Simulation summary

Q: What does PBEsol give for orthorhombic Ir-Zn-Al compound Ir6ZnAl5 in Cmmm?
A: The cell volume V is 320.5 Å³, the number of formula units Z is 2 and the volume per atom is 13.35 Å³.

Task: estimate the r²SCAN result for orthorhombic barium yttrium zinc oxide (BaY2ZnO5) in Pnma.
Answer: cell volume V 497.9 Å³ and number of formula units Z 4

Q: What does r²SCAN give for nickelphosphide (Ni3P)?
A: The cell volume V (32 atoms) is 340.2 Å³.

Task: estimate the r²SCAN result for tetragonal sodium zinc tin sulfide (Na2ZnSnS4) in I-42m.
Answer: cell volume V (Z = 2) 340.0 Å³ and volume per atom 21.25 Å³

Q: What does r²SCAN give for orthorhombic zirconium rhodium silicide (ZrRhSi) in Pnma?
A: The cell volume V (Z = 4) is 192.0 Å³ and the volume per atom is 16.00 Å³.

Q: What does PBEsol give for VO2 in Pnma?
A: The cell volume V (Z = 4) is 187.1 Å³ and the volume per atom is 15.59 Å³.

Task: estimate the PBE result for tetragonal silver lead tin selenide (Ag2PbSnSe4) in I-4.
Answer: cell volume V 502.6 Å³ and number of formula units Z 2

Task: estimate the HSE06 result for CdBe5Se6 in P-4m2.
Answer: cell volume V (Z = 1) 224.8 Å³

Task: estimate the vdW-DF3-opt1 result for monoclinic PbSnSSe in Cm.
Answer: cell volume V 414.2 Å³ and number of formula units Z 4

Q: What does PBEsol give for orthorhombic iron lead germanide (FePbGe) in Ima2?
A: The cell volume V (12 atoms) is 208.5 Å³.

Q: What does SevenNet-l3i5 (machine-learned potential) give for tetragonal lead zirconium tantalum oxide (Pb2ZrTaO6) in P4/mmm?
A: The cell volume V (10 atoms) is 143.3 Å³.

Task: estimate the r²SCAN result for orthorhombic Cs2HgSiSe4 in Fddd.
Answer: cell volume V 2336 Å³, number of formula units Z 8 and volume per atom 36.50 Å³

Task: estimate the r²SCAN result for cubic cobalt hafnium germanide (Co2HfGe) in Fm-3m.
Answer: cell volume V 215.7 Å³ and number of atoms in the cell 16

Q: What does r2SCAN+rVV10 give for triclinic C14H13BrN2PdS in P-1?
A: The cell volume V is 676.5 Å³, the number of atoms in the cell is 64 and the volume per atom is 10.57 Å³.

Task: estimate the PBEsol+U result for delafossite YCuO2 in R-3m.
Answer: cell volume V (hexagonal axes, Z = 3) 181.8 Å³ and volume per atom 15.15 Å³

Q: What does PBE give for trigonal TiSiC2 in P3m1?
A: The cell volume V is 189.2 Å³ and the number of formula units Z is 4.

Task: estimate the PBEsol result for cubic lanthanum cadmium silicide (La2CdSi) in Fm-3m.
Answer: cell volume V 419.8 Å³ and number of formula units Z 4

Q: What does r2SCAN+rVV10 give for CoPd4In in Cmmm?
A: The cell volume V is 179.6 Å³ and the number of formula units Z is 2.

Q: What does r²SCAN give for hexagonal Pr-Ni-Pt compound PrNi2Pt3 in P6/mmm?
A: The cell volume V is 100.1 Å³ and the number of atoms in the cell is 6.

Task: estimate the PBEsol result for hexagonal molybdenum ruthenium silicide (Mo3RuSi4) in P-6m2.
Answer: cell volume V 112.8 Å³ and number of atoms in the cell 8

Q: What does MACE-MPA-0 (machine-learned potential) give for Pb4CdS5 in Immm?
A: The cell volume V is 518.3 Å³, the number of formula units Z is 2 and the volume per atom is 25.91 Å³.

Task: estimate the r2SCAN+rVV10 result for monoclinic Na2InGaGe4N8 in Pc.
Answer: cell volume V (32 atoms) 393.0 Å³

Q: What does r2SCAN+rVV10 give for triclinic PtTe2Br6 in P-1?
A: The cell volume V is 571.3 Å³ and the number of formula units Z is 2.

Task: estimate the HSE06+D3(BJ) result for trigonal TiSSe in P-3m1.
Answer: cell volume V 114.6 Å³, number of formula units Z 2 and volume per atom 19.10 Å³